DFT results

Formula  Symmetry  Method  Remark  Result
Ba₄SnTeS₄  I4/mmm  r2SCAN meta-GGA  -  unit cell volume 666.4 Å³; number of atoms in the cell 20
GaAl₃In₂N₆  P3m1  PET-MAD-S 1.6 (machine-learned potential)  -  volume of the unit cell 146.7 Å³; number of formula units Z 1
rock-salt zirconium nitride  Fm3̄m  DFT-LDA  -  volume of the unit cell (8 atoms) 92.68 Å³
K2Na2ThSe4  C2/m  r2SCAN+rVV10  -  unit-cell volume (18 atoms) 593.6 Å³
Zr₃Mg  Pmmm  optB86b-vdW  -  cell volume 88.70 Å³; number of formula units Z 1; volume per atom 22.17 Å³
YInO3  P63cm  r2SCAN meta-GGA  -  cell volume V (30 atoms) 420.3 Å³
ordered Zr₀.₅Ti₀.₅Si  P2₁/m  DFT-LDA  -  volume of the conventional unit cell 125.0 Å³; number of atoms in the cell 8
IrGe2  C2/m  MACE-MPA-0 (machine-learned potential)  -  unit cell volume (12 atoms) 202.8 Å³
Co₂N (dicobalt nitride)  P3̄1m  r2SCAN meta-GGA  -  unit-cell volume 81.36 Å³; number of atoms in the cell 9
BaLa₂Cd  P4mm  optPBE-vdW  -  volume of the unit cell 153.0 Å³; number of formula units Z 1
NaRu2V3O12  P-1  r2SCAN+U  -  cell volume V (Z = 2) 479.9 Å³
FePSe  P2₁/c  r2SCAN meta-GGA  -  cell volume 173.1 Å³; number of atoms in the cell 12
ZrGeO₄ (zirconium germanate)  P2₁/c  rigid-ion Morse (force field)  -  conventional cell volume (12 atoms) 132.2 Å³; volume per atom 11.01 Å³
LiC  Fm3̄m  MACE-MPA-0 (machine-learned potential)  -  unit-cell volume (8 atoms) 74.63 Å³
HgBiOTe  C2  GGA-PBEsol  -  cell volume V 373.2 Å³; number of formula units Z 4; volume per atom 23.33 Å³
Hf₃AlO  Cmcm  r2SCAN meta-GGA  -  cell volume V 328.2 Å³; number of formula units Z 4
Ni₅Au₃In₄  P3m1  r2SCAN-L  -  unit cell volume 192.7 Å³; number of atoms in the cell 12; volume per atom 16.06 Å³
BaSi₂ (barium disilicide)  P6/mmm  GGA-PBEsol  -  unit cell volume 72.52 Å³; number of atoms in the cell 3
Rb₂ClBr  P4/mmm  r2SCAN meta-GGA  -  cell volume 155.9 Å³; number of formula units Z 1
CdHgZn₃O₅  R3m  MACE-MPA-0 (machine-learned potential)  -  unit-cell volume (hexagonal axes) 430.0 Å³; number of formula units Z 3; volume per atom 14.33 Å³
CuCl (copper(I) chloride)  P4₂/ncm  PET-MAD-S 1.6+D3(BJ) (machine-learned potential)  -  unit cell volume 165.6 Å³; number of atoms in the cell 8; volume per atom 20.70 Å³
CuLu₃Sb₂Te₂  P4̄m2  HISS  -  unit-cell volume 290.7 Å³; number of atoms in the cell 8
hexagonal Ni₃Sn  -  r2SCAN meta-GGA  -  unit cell volume 100.2 Å³; number of atoms in the cell 8
LuF₃ (lutetium fluoride)  P3̄m1  GGA-PBEsol  doubtful  unit cell volume 52.78 Å³; number of atoms in the cell 4
ZrSi₂ (zirconium disilicide)  Cmcm  DFT-LDA  -  conventional cell volume 193.3 Å³; number of atoms in the cell 12; volume per atom 16.11 Å³
SnO  Fm-3m  GGA-PBE  -  volume of the unit cell 134.1 Å³; number of atoms in the cell 8
TiNi₂Al  Fm3̄m  MACE-MPA-0 (machine-learned potential)  -  conventional cell volume (Z = 4) 203.4 Å³; volume per atom 12.71 Å³
MgZn2O3  Cm  GGA-PBEsol  -  cell volume V (24 atoms) 284.3 Å³
TaWC  P3m1  vdW-DF-cx  -  unit cell volume (Z = 1) 39.10 Å³
B4 magnesium selenide  -  GGA-PBEsol  -  unit cell volume 104.6 Å³; number of formula units Z 2; volume per atom 26.16 Å³
B₂AsP  I4̄2d  HSE06+D3  -  conventional cell volume (16 atoms) 194.7 Å³; volume per atom 12.17 Å³
ordered Ba₀.₇₅Sr₀.₂₅HN  Imm2  r2SCAN meta-GGA  -  conventional cell volume (24 atoms) 418.8 Å³